Calculated properties

Ba2CuTi2F14 (C2/c) was studied in r²SCAN, where its separation of the two highest valence bands in the VBM spin channel equals 0.00 eV and its energy spacing ΔE between the α- and β-spin valence-band tops equals 0.59 eV.

CrSbPoO6 (P-31c) was studied in r2SCAN+U, where its separation of the two highest valence bands in the VBM spin channel equals 0.00 eV.

Within r2SCAN+U+rVV10, Rb2GaTiCl6 (C2/m) is found to have a separation of the two highest valence bands in the VBM spin channel of 0.16 eV.

Within r2SCAN+U, Ac2MgCoO6 (Fm-3m) is found to have a separation of the two highest valence bands in the VBM spin channel of 0.00 eV.

Within r2SCAN+rVV10, Rb2ErPuTe4 (P2/m) is found to have a separation of the two highest valence bands in the VBM spin channel of 0.09 eV.

Gd2RuO6 (C2/c) was studied in r²SCAN, where its separation of the two highest valence bands in the VBM spin channel equals 0.01 eV.

SrCmIO6 (P-31c) was studied in r²SCAN, where its separation of the two highest valence bands in the VBM spin channel equals 0.00 eV.

RbCu2HfCl8 (P-1) was studied in r2SCAN+rVV10, where its separation of the two highest valence bands in the VBM spin channel equals 0.28 eV.

Within r²SCAN, Ca2Cu3O5 (Immm) is found to have a separation of the two highest valence bands in the VBM spin channel of 0.10 eV.

Within r²SCAN, calcium copper arsenate hydroxide (P2_12_12_1) is found to have a separation of the two highest valence bands in the VBM spin channel of 0.03 eV.

Within r2SCAN+U, BaFe2Nb4O14 (P-1) is found to have a separation of the two highest valence bands in the VBM spin channel of 0.01 eV.

Within r²SCAN, Dy3NiGaS7 (P6_3) is found to have a separation of the two highest valence bands in the VBM spin channel of 0.00 eV.